## Hf$_2$ZrS$_2$Se$_4$ [C2]
BEEF-vdW results
unit cell volume: 479.7 Å³
number of atoms in the cell: 18
volume per atom: 26.65 Å³